DFT results

Task: estimate the DFT (r2SCAN) result for IrAuSn4 (P4/mmm, no. 123).
Answer: interband ε2 at 0.5 eV 45, interband ε2 at 0.75 eV 42, interband ε2 at 1 eV 32, interband ε2 at 1.25 eV 32, interband ε2 at 1.5 eV 26 and interband ε2 at 2 eV 24

Q: What does r2SCAN+U+rVV10 give for Cs2SrCrCl6 (I4/mmm, no. 139)?
A: The density of states effective mass for electrons is 4.3 m0, the conduction band effective density of states Nc at 300 K is 2.2e+20 cm^-3, the energy separation to the next conduction band of the same spin is 2.03 eV, the hole effective mass is 2.3 m0, the hole density-of-states effective mass is 5.0 m0 and the NV (300 K) is 2.8e+20 cm^-3.

Task: estimate the DFT (r2SCAN) result for Cu2ZrSi (Cmcm, no. 63).
Answer: mean atomic volume 14.5 Å³ per atom

Q: What does r2SCAN+rVV10 give for Mo3S7 (P-1, no. 2)?
A: The ΔHf is -0.88 eV atom⁻¹.